α-praseodymium metaborate by r2SCAN → low-frequency dielectric constant 8.2
Cu11P3 [Amm2] by r2SCAN → interband ε_2 at 0.5 eV 57, interband ε_2 at 0.75 eV 53, interband ε_2 at 1 eV 42, interband ε_2 at 1.25 eV 34, interband ε_2 at 1.5 eV 28, interband ε_2 at 2 eV 20
Ca3 Hf4 O12 Sr1 [Pm], lithium replacing strontium (Li_Sr) by r²SCAN with HSE06 band edges (remark: further charges may be stable) → FWHM at 300 K of the luminescence from electron capture by a centre of charge 0 0.66 eV
Au6 Ga3 La2 [R-3c] by r2SCAN → volume 20.4 Å³/atom
(ClO2)SbF6 [P2/c] by r²SCAN+rVV10 shifted to the HSE06 gap → zero-frequency electronic refractive index 1.59, ε_inf 2.54, refractive index at 589 nm 1.62, birefringence in the long-wavelength limit 0.179, birefringence at 589 nm 0.195, Abbe coefficient 27
ilmenite-type ZnTiO3 [R-3], holes by HSE06 + SOC → Seebeck coefficient α for a doping density of 1e+18/cm³ at 900 K 865 μV/K, Seebeck coefficient α for a doping density of 1e+19/cm³ at 900 K 667 μV/K, Seebeck coefficient α for a doping density of 1e+20/cm³ at 900 K 469 μV/K, Seebeck coefficient α for a doping density of 1e+21/cm³ at 900 K 272 μV/K
Al2 Mg3 O12 Si3 [Ia-3d], cerium replacing magnesium (Ce_Mg) by r²SCAN with HSE06 band edges → unpaired electron count at charge +2 0.00, unpaired electron count at charge +1 1, unpaired electron count at charge -1 1
Ca1 La2 Ni6 [P6/mmm] by r2SCAN → formation enthalpy -0.19 eV per atom
Ag6 O8 S1 Si1 [I41/amd] by r2SCAN → Ag-projected mean phonon frequency 101 cm-1, Si-projected mean phonon frequency 539 cm-1, S-projected mean phonon frequency 652 cm-1, O-projected mean phonon frequency 470 cm-1
Ag3 P1 Se4 [P-43n], neutral interstitial oxygen atom (O_i), vs. pure elements, 32 atoms/cell by MS-PBEl (remark: doubtful: it includes the strain energy of another functional's geometry) → formation energy 1.24 eV
KNaTiO3 [C2/c] by r2SCAN → vibrational free energy at 50 K 60 meV per atom, vibrational free energy at 100 K 58 meV per atom, vibrational free energy at 200 K 46 meV per atom, vibrational free energy at 298 K 27 meV per atom, vibrational free energy at 600 K -69 meV per atom, vibrational free energy at 1000 K -253 meV per atom
KTlCl4 [I41/a] by r²SCAN+rVV10 → stiffness matrix element C11 28.5 GPa, stiffness matrix element C12 15.2 GPa, stiffness matrix element C13 12.1 GPa, stiffness matrix element C33 25.4 GPa, stiffness matrix element C44 6.3 GPa, stiffness matrix element C66 8.8 GPa
In1 Se3 Y1 Zn1 [Cmcm], negative charge carriers (e⁻) by r²SCAN + SOC → Seebeck coefficient α for a doping density of 1e+18/cm³ at 600 K -729 μV/K, Seebeck coefficient α for a doping density of 1e+19/cm³ at 600 K -531 μV/K, Seebeck coefficient α for a doping density of 1e+20/cm³ at 600 K -334 μV/K, Seebeck coefficient α for a doping density of 1e+21/cm³ at 600 K -148 μV/K
Ir1 Mg4 Pd1 Si2 [P-6m2] by r2SCAN → formation enthalpy -0.56 eV per atom
Ce2 N4 Pu1 Zr1 [P2/m] by r2SCAN → calculated E_gap 0.00 eV
F-43m ZnS(110) on I41/amd TiO2(101) by r²SCAN+rVV10 with HSE06 band edges → valence-band offset (ZnS minus TiO2) 2.08 eV, conduction-band offset (ZnS minus TiO2) 1.89 eV
Fe1 O6 Sr3 Y1 [R-3c] by r²SCAN+U → convex hull distance ΔE_hull 27 meV per atom, D_calc 5.30 g/cm3
L12 Ni3Sn [Pm-3m] by LDA → D(E) averaged from about 0.4 eV below to about 0.4 eV above E_F 0.892 states/eV per atom
tetragonal ZrSiS(001) covered by cubic SrPd2(100) by r²SCAN+rVV10 → work of separation 1.46 J/m^2, shortest interatomic distance across the interface 2.36 Å, V_CPD -0.99 eV
cubic Laves phase YbFe2 [Fd-3m], neutral vacancy on the ytterbium sublattice (V_Yb), 24 atoms/cell by PBEsol → spin polarization ratio near the Fermi energy -42.20 %, net spin magnetisation per cell 28.32 μB, largest local spin magnetic moment μ_spin 1.776 μB
ZrCuGa [P63/mmc] by r2SCAN → real part of the relative permittivity at 633 nm 0.37, imaginary part of the dielectric function at 633 nm 14
Gd3RuO7 [Cmc21] by r2SCAN → elastic compliance S11 at 0 K 5.06 1/TPa, elastic compliance S22 at 0 K 9.12 1/TPa, elastic compliance S33 at 0 K 4.88 1/TPa, elastic compliance S12 at 0 K -2.18 1/TPa, elastic compliance S13 at 0 K -1.78 1/TPa, elastic compliance S23 at 0 K -1.44 1/TPa
Hf1 Sb4 Sc3 [Cmmm], 121Sb Mössbauer effect by r²SCAN+rVV10 → mean isomer shift δ with respect to InSb 1.51 mm/s
In3 Ni2 Pd1 Y3 [P-62m] by r2SCAN → stiffness matrix element C11 137 GPa, stiffness matrix element C12 70.3 GPa, stiffness matrix element C13 80.9 GPa, stiffness matrix element C33 108 GPa, stiffness matrix element C44 52.5 GPa